Ti5Nb2 (#15); r²SCAN (remark: the magnetic order is undecided); site magnetic moment (max.): 0.35 μ_B; spontaneous magnetization: 0.00 T; abs((N_↑ − N_↓)/(N_↑ + N_↓)) at EF: 0.00 %; energy by which FM order is favored over the best competing order: -1 meV per magnetic atom
FePd4Pt5 (#65); r²SCAN; site magnetic moment (max.): 3.55 μ_B; spontaneous magnetization: 0.47 T; abs((N_↑ − N_↓)/(N_↑ + N_↓)) at EF: 16 %; energy by which FM order is favored over the best competing order: 27 meV per magnetic atom
ScNiPt2 (#123); r²SCAN; site magnetic moment (max.): 0.60 μ_B; spontaneous magnetization: 0.12 T; abs((N_↑ − N_↓)/(N_↑ + N_↓)) at EF: 65 %; energy by which FM order is favored over the best competing order: 41 meV per magnetic atom
CoInIrS4 (C2/m); r2SCAN+rVV10; site magnetic moment (max.): 2.30 μ_B; spontaneous magnetization: 0.00 T; energy by which FM order is favored over the best competing order: -74 meV per magnetic atom
MnFeNi2B4 (#44); r²SCAN; site magnetic moment (max.): 2.30 μ_B; spontaneous magnetization: 0.00 T; abs((N_↑ − N_↓)/(N_↑ + N_↓)) at EF: 0.00 %; energy by which FM order is favored over the best competing order: -22 meV per magnetic atom
CsRb3Ir4Ta4O24 (#149); r²SCAN (remark: the magnetic order is undecided); site magnetic moment (max.): 1.13 μ_B; spontaneous magnetization: 0.00 T
Sc2FeSi2 (#12); r²SCAN; site magnetic moment (max.): 1.90 μ_B; spontaneous magnetization: 0.00 T; abs((N_↑ − N_↓)/(N_↑ + N_↓)) at EF: 0.00 %; energy by which FM order is favored over the best competing order: -69 meV per magnetic atom
La2AlI3 (P-3m1); r²SCAN (remark: the magnetic order is undecided); site magnetic moment (max.): 0.07 μ_B; spontaneous magnetization: 0.01 T; abs((N_↑ − N_↓)/(N_↑ + N_↓)) at EF: 12 %
Mo2O5 (I-4); r²SCAN (remark: the magnetic order is undecided); site magnetic moment (max.): 0.53 μ_B; spontaneous magnetization: 0.03 T; abs((N_↑ − N_↓)/(N_↑ + N_↓)) at EF: 9 %; energy by which FM order is favored over the best competing order: 2 meV per magnetic atom
VCoAs (#62); PBEsol; site magnetic moment (max.): 0.75 μ_B; spontaneous magnetization: 0.00 T; abs((N_↑ − N_↓)/(N_↑ + N_↓)) at EF: 0.00 %; energy by which FM order is favored over the best competing order: -5 meV per magnetic atom
Bi31CmO16Se32 (#99); r2SCAN+rVV10; site magnetic moment (max.): 6.68 μ_B; spontaneous magnetization: 0.04 T; energy by which FM order is favored over the best competing order: 1 meV per magnetic atom
Ca2Tc3O8 (#12); HSE06; site magnetic moment (max.): 1.75 μ_B; spontaneous magnetization: 0.00 T; energy by which FM order is favored over the best competing order: -68 meV per magnetic atom
Y3GeN (P4/mbm); PBEsol (remark: the magnetic order is undecided); site magnetic moment (max.): 0.06 μ_B; spontaneous magnetization: 0.06 T; abs((N_↑ − N_↓)/(N_↑ + N_↓)) at EF: 7 %
CuPd4O5 (#66); r2SCAN+U; site magnetic moment (max.): 0.64 μ_B; spontaneous magnetization: 0.00 T; abs((N_↑ − N_↓)/(N_↑ + N_↓)) at EF: 0.00 %; energy by which FM order is favored over the best competing order: -29 meV per magnetic atom
MgNiBr4 (#166); r2SCAN+rVV10 (remark: the magnetic order is undecided); site magnetic moment (max.): 1.55 μ_B; spontaneous magnetization: 0.16 T; energy by which FM order is favored over the best competing order: 0.0 meV per magnetic atom
MgMnS2 (#31); r2SCAN+rVV10; site magnetic moment (max.): 4.15 μ_B; spontaneous magnetization: 0.00 T; energy by which FM order is favored over the best competing order: -98 meV per magnetic atom
BaTi5GaN2 (#57); r²SCAN; site magnetic moment (max.): 0.11 μ_B; spontaneous magnetization: 0.00 T; abs((N_↑ − N_↓)/(N_↑ + N_↓)) at EF: 0.00 %; energy by which FM order is favored over the best competing order: -35 meV per magnetic atom
LaSm2Co (#62); r²SCAN (remark: 4f moments left out); site magnetic moment (max.): 0.07 μ_B; spontaneous magnetization: 0.03 T; abs((N_↑ − N_↓)/(N_↑ + N_↓)) at EF: 32 %
MnAl5F18 (#2); r2SCAN0 (remark: the magnetic order is undecided); site magnetic moment (max.): 3.28 μ_B; spontaneous magnetization: 0.17 T
NiMn3N4 (#221); r²SCAN; site magnetic moment (max.): 3.23 μ_B; spontaneous magnetization: 0.35 T; abs((N_↑ − N_↓)/(N_↑ + N_↓)) at EF: 1 %
V2SiO5 (#70); r2SCAN+U; site magnetic moment (max.): 1.48 μ_B; spontaneous magnetization: 0.00 T; energy by which FM order is favored over the best competing order: -101 meV per magnetic atom
V4Si4O13 (#2); r2SCAN+U; site magnetic moment (max.): 2.21 μ_B; spontaneous magnetization: 0.00 T; energy by which FM order is favored over the best competing order: -10 meV per magnetic atom
rutile-type VF2; r2SCAN+U; site magnetic moment (max.): 2.28 μ_B; spontaneous magnetization: 0.00 T; energy by which FM order is favored over the best competing order: -4 meV per magnetic atom
FeSnO3F (#38); r2SCAN+U; site magnetic moment (max.): 3.91 μ_B; spontaneous magnetization: 0.00 T; energy by which FM order is favored over the best competing order: -85 meV per magnetic atom